r²SCAN gives MnCoSb [Fm-3m] a root-mean-square displacement of Mn along one axis at 0 K of 0.045 Å, a root-mean-square displacement of Co along one axis at 0 K of 0.039 Å and a root-mean-square displacement of Sb along one axis at 0 K of 0.034 Å.
r²SCAN gives Ni3CoGe4 [Pm, No. 6] a G of 74.9 GPa, a modulus of elasticity of 194 GPa, a lateral contraction ratio ν of 0.29, a density of 8.29 g/cc, an inverse volume compressibility of 156 GPa and an elastic anisotropy index Aᵁ of 1.7.
PBE+D3 predicts that orthorhombic silicon(IV) sulfide [Ibam, No. 72] has a calculated band gap of 2.61 eV.
HSE predicts that Ce4O3N [Pm-3m, No. 221] has a calculated band gap of 0.00 eV.
r²SCAN predicts that CuLi2AsO4 [Pmn2_1, No. 31] has an energy separation between the two highest valence bands of 0.00 eV.
r²SCAN+rVV10 predicts that MgTlSbTe3 [P2_1/m, No. 11] has an occupation n_5s per Te atom of 1.8, a mean energy of the filled tellurium 5s states measured from the valence band edge of -10.64 eV, an occupation n_5p per Te atom of 4.6 and a mean energy of the filled tellurium 5p states measured from the valence band edge of -2.04 eV.
r²SCAN gives Al3HfSc12 [P4/mmm, No. 123] (remark: metallic, and in good metals electrons carry most of the heat) a ratio of bulk modulus to shear modulus of 1.56, a longitudinal elastic wave velocity (vl) of 5.69 km/s, a transverse sound velocity of 3.35 km/s, a mean acoustic wave velocity of 3.71 km/s, a Debye temperature of 392 K and a theoretical minimum κL of 0.87 W m⁻¹ K⁻¹.
r²SCAN gives Pt5Ba2Si4 [C2/m, No. 12] an average net Bader charge per Ba atom of 1.36 e, an average net Bader charge per Pt atom of -1.36 e and an average net Bader charge per Si atom of 1.02 e.
r²SCAN gives VSr2H6 [Fm-3m, No. 225] a η of the EFG at H of 0.00, a H quadrupolar coupling constant CQ (absolute value) of 0.030 MHz and a highest-frequency H NQR line of 0.023 MHz.
GGA-PBEsol predicts that AgNi2Mg3La3 [P-62m, No. 189] has a cell volume per atom of 22.5 Å3/atom.
r²SCAN+U+rVV10 predicts that NaFeBr4 [Pnma] has an energy above the ground-state hull of 22 meV per atom and a density of 3.56 g/cc.
r²SCAN with HSE06 band edges gives zinc-site aluminum (Al_Zn) in ZnCu2SiTe3S [Cm, No. 8] a donor level (0/+1) above Ev of 1.08 eV and a donor ionization energy (0/+1) of 0.02 eV.
r²SCAN+rVV10 gives Sb3O2S2 [C2/m, No. 12] a Fermi-level DOS projected onto Sb 5s orbitals (per eV per Sb atom) of 0.091, a Fermi-level DOS projected onto Sb 5p orbitals (per eV per Sb atom) of 0.26, a Fermi-level DOS projected onto O 2p orbitals (per eV per O atom) of 0.060 and a Fermi-level DOS projected onto S 3p orbitals (per eV per S atom) of 0.28.
r²SCAN+rVV10 gives Y3BSe6 [Cmc2_1, No. 36] an average net Bader charge per Y atom of 1.96 e, an average net Bader charge per B atom of 0.84 e and an average net Bader charge per Se atom of -1.12 e.
r²SCAN+rVV10 predicts that C17H12Br2S5 [P-1, No. 2] has an occupation n_2p per C atom of 3.1, an occupation n_1s per H atom of 0.7, a mean energy of the filled hydrogen 1s states measured from the valence band edge of -6.23 eV, an occupation n_3p per S atom of 4.0, a mean energy of the filled sulfur 3p states measured from the valence band edge of -3.48 eV and an occupation n_4p per Br atom of 5.1.
r²SCAN+rVV10 gives ZnCd2Te3 [Cc, No. 9] an average vibrational frequency of the cadmium atoms of 96 cm⁻¹, an average vibrational frequency of the zinc atoms of 135 cm⁻¹ and an average vibrational frequency of the tellurium atoms of 111 cm⁻¹.
r²SCAN predicts that interfacial S occupying the As site at the Pd(001)/GaAs(001) contact (1.56 × 10¹⁴ atoms per square centimeter) (remark: an idealized interface; this method failed its lab check on Si and Ge) has an energy at the As site in bulk GaAs relative to the main interface site of 1.14 eV, a relative energy when substituting for As in the 8th GaAs atomic layer (main interface site = 0) of 0.93 eV, an energy on the As site in the fourth atomic layer of GaAs relative to the main interface site of 0.48 eV and an E_rel (As site, GaAs atomic layer 2, main interface site = 0) of 0.00 eV.
r²SCAN gives Sn2InPtBa [Imm2, No. 44] a C44 of 24.5 GPa, a C55 of 28.6 GPa and a C66 of 29.8 GPa.
G0W0 with spin-orbit coupling gives cubic BZO [Pm-3m, No. 221] a calculated band gap of 5.14 eV. When it is measured, the band gap is 5.3 eV (cubic perovskite).
SOGGA gives Ag4AuPdLa2 [P1, No. 1] (ordered, space group P1, 67% unlike pairs) (remark: doubtful: it includes the strain energy of another functional's geometry) a ΔEf of -0.33 eV/atom.
HSE predicts that a (110) slab of AlCoIrV [F-43m, No. 216] (4.2-Å-thick slab) has a calculated band gap of 0.00 eV.
HSE predicts that a neutral tantalum monovacancy (V_Ta) in AlNiTa4 [P4/mcc, No. 124] (24-atom supercell, elemental reference states) (remark: doubtful: it includes the strain energy of another functional's geometry) has a ΔEf of 3.98 eV.
GGA-PBEsol gives Ni8PtFe3 [P2/m, No. 10] a DOS within ~0.4 eV of EF of 0.891 states/eV per atom, a spin polarization around the Fermi energy of -57.80 % and a maximum atom-resolved spin moment of 2.921 μ_B.
r²SCAN gives SnCu2Y2 [Cmmm, No. 65] a mean Bader basin volume V_Bader of Y of 16.4 Å3, a mean Bader basin volume V_Bader of Cu of 19.7 Å3 and a mean Bader basin volume V_Bader of Sn of 33.8 Å3.